Computed values

In5Ge in Cmmm, No. 65 / r2SCAN+rVV10 / magnetic moment: 0.00 μB per formula unit
Ba2PdO2Cl2 in I4/mmm / r2SCAN+rVV10 / magnetic moment: 0.00 μB per formula unit
Fe5CoSi5 in C2/m / GGA-PBE (remark: another spin order may be lower) / magnetic moment: 5.63 μB per formula unit
Mg3Zn8SnTe12 in P1, No. 1 / HSEsol / magnetic moment: 0.00 μB per formula unit